DFT results

## AsP (space group #160)
PW91 results
unit-cell volume (hexagonal axes): 120.0 Å³
number of formula units Z: 3